DFT results

Within r2SCAN+rVV10, a-Zn0.4Al0.31Ga0.29O1.3 (remark: a learned potential made the glass) is found to have a vibrational entropy at 300 K of 2.29 k_B per atom and a zero-point energy of 73.3 meV/atom.
Within r2SCAN+rVV10, a-Se0.64Ge0.21Sn0.15 (remark: a learned potential made the glass) is found to have a vibrational entropy at 300 K of 4.98 k_B per atom and a zero-point energy of 26.3 meV/atom.
Within r2SCAN+rVV10, amorphous Si46Sn15Te39 (remark: a learned potential made the glass) is found to have a vibrational entropy at 300 K of 4.41 k_B per atom and a zero-point energy of 35.9 meV/atom.
amorphous lanthanum aluminum barium oxynitride (La0.61Al0.29Ba0.1O0.866N0.389) was studied in r2SCAN+rVV10 (remark: a learned potential made the glass), where its vibrational entropy at 300 K equals 2.92 k_B per atom and its zero-point energy equals 58.6 meV/atom.
a-Si0.86B0.14Ox was studied in r2SCAN+rVV10 (remark: a learned potential made the glass), where its vibrational entropy at 300 K equals 1.66 k_B per atom and its zero-point energy equals 108 meV/atom.
a-Zn0.61Ga0.26W0.13O1.39 was studied in r2SCAN+rVV10 (remark: a learned potential made the glass), where its vibrational entropy at 300 K equals 2.69 k_B per atom and its zero-point energy equals 64.9 meV/atom.
amorphous silicon boron oxynitride (Si0.56B0.44O1.251N0.353) was studied in r2SCAN+rVV10 (remark: a learned potential made the glass), where its vibrational entropy at 300 K equals 1.52 k_B per atom and its zero-point energy equals 117 meV/atom.
amorphous Sn80Si12Zn8 oxide was studied in r2SCAN+rVV10 (remark: a learned potential made the glass), where its vibrational entropy at 300 K equals 2.30 k_B per atom and its zero-point energy equals 72.5 meV/atom.
a-Si-C (43 at.% C, balance Si, mass density 2.589 g cm⁻³) was studied in r2SCAN+rVV10 (remark: a learned potential made the glass), where its vibrational entropy at 300 K equals 1.47 k_B per atom and its zero-point energy equals 91.4 meV/atom.
Within r2SCAN+rVV10, a-B0.78N0.22 (mass density 2.094 g cm⁻³) (remark: a learned potential made the glass; the alloy has partly unmixed) is found to have a vibrational entropy at 300 K of 0.921 k_B per atom and a zero-point energy of 130 meV/atom.
amorphous Zn70Sn30 oxide was studied in r2SCAN+rVV10 (remark: a learned potential made the glass), where its vibrational entropy at 300 K equals 2.66 k_B per atom and its zero-point energy equals 61.5 meV/atom.
amorphous Ti53Ta30Nb11Si6 oxide was studied in r2SCAN+rVV10 (remark: a learned potential made the glass), where its vibrational entropy at 300 K equals 2.16 k_B per atom and its zero-point energy equals 75.4 meV/atom.
a-C-Si (38 at.% Si, balance C, mass density 2.324 g cm⁻³) was studied in r2SCAN+rVV10 (remark: a learned potential made the glass), where its vibrational entropy at 300 K equals 1.29 k_B per atom and its zero-point energy equals 110 meV/atom.
a-Te0.58Sb0.35Ge0.07 was studied in r2SCAN+rVV10 (remark: a learned potential made the glass), where its vibrational entropy at 300 K equals 6.01 k_B per atom and its zero-point energy equals 17.3 meV/atom.
a-Se0.31Si0.3Ge0.2Te0.19 was studied in r2SCAN+rVV10 (remark: a learned potential made the glass), where its vibrational entropy at 300 K equals 4.33 k_B per atom and its zero-point energy equals 35.5 meV/atom.
amorphous Zr61Hf39 oxynitride with 50% N was studied in r2SCAN+rVV10 (remark: a learned potential made the glass), where its vibrational entropy at 300 K equals 2.37 k_B per atom and its zero-point energy equals 68.0 meV/atom.